{"formula": "Ti₄Zr₃VGe₄", "sg": "I-42m, #121", "xc": "PET-MAD-S 1.6 (machine-learned potential)", "cell volume V [Å³]": 424.3, "number of formula units Z": 2, "volume per atom [Å³]": 17.68}
{"formula": "Mg₇S₂Se₃Te₂", "sg": "R3m, #160", "xc": "hybrid DFT (HSE06)", "volume of the conventional unit cell (hexagonal axes, 42 atoms) [Å³]": 1142}
{"formula": "SrMg2O3", "sg": "Cmc21", "xc": "r²SCAN0", "unit cell volume (24 atoms) [Å³]": 337.2, "volume per atom [Å³]": 14.05}
{"formula": "Ca₄ZnCu₅In₂", "sg": "Amm2, #38", "xc": "DFT-PBEsol", "unit cell volume (Z = 2) [Å³]": 455.0}
{"formula": "alpha-silver aluminium oxide", "xc": "PET-OMat-S (machine-learned potential)", "unit-cell volume (hexagonal axes, 12 atoms) [Å³]": 129.8, "volume per atom [Å³]": 10.82}
{"formula": "IrCo₅Al₆", "sg": "Cmmm, #65", "xc": "DFT-PBEsol", "unit-cell volume [Å³]": 279.8, "number of formula units Z": 2}
{"formula": "WAl3", "sg": "Pm-3m", "xc": "DFT (r2SCAN)", "volume of the conventional unit cell (Z = 1) [Å³]": 59.87}
{"formula": "Ir2InGa2", "sg": "I4/mmm", "xc": "DFT (r2SCAN)", "unit-cell volume [Å³]": 166.0, "number of formula units Z": 2}
{"formula": "BaIr₂BAs", "sg": "I4mm, #107", "xc": "PET-OMAD-S (machine-learned potential)", "unit cell volume [Å³]": 189.8, "number of atoms in the cell": 10, "volume per atom [Å³]": 18.98}
{"formula": "strontium dibromide", "sg": "P4₂/mnm, #136", "xc": "DFT (r2SCAN)", "volume of the conventional unit cell (6 atoms) [Å³]": 235.9, "volume per atom [Å³]": 39.31}
{"formula": "Rb5Te2Br", "sg": "Imm2", "xc": "r²SCAN+rVV10", "cell volume V (Z = 2) [Å³]": 838.6}
{"formula": "BaSr₃H₄I₄", "sg": "P4mm, #99", "xc": "DFT (r2SCAN)", "unit-cell volume [Å³]": 332.4, "number of formula units Z": 1}